Computed values

Within DFT-HSE06, the (101̄0) face of lanthanum indium iridium oxide LaInIrO₆ (space group P3̄1c) (In (out of InIrO₂) termination above 2 O, IrO₂ (out of InIrO₂), 2 O, 2 La, 2 O and InIrO₂, from the bulk band edges) is found to have a surface electron affinity (EA) of 4.40 eV.
the lanthanum nickel palladium carbide La₂NiPdC (space group P4/mmm) was studied in DFT-r2SCAN, where its 4d orbital population per Pd atom (occupied states) equals 9.3, its occupied Pd 4d band centre relative to EF equals -3.06 eV, its 2p orbital population per C atom (occupied states) equals 3.3 and its occupied C 2p band centre relative to EF equals -3.10 eV.
Within DFT-PBEsol, the cesium vanadium phosphide CsVP₂ (space group Fd3̄m) is found to have a Voigt-Reuss-Hill Poisson ratio ν_VRH of 0.469.
Within r²SCAN+rVV10, a KH(110)/ZnO(112̄0) stack is found to have a W_sep of 1.27 J/m2, a smallest cross-interface atomic separation of 1.61 angstrom and an interface dipole barrier of -2.52 eV.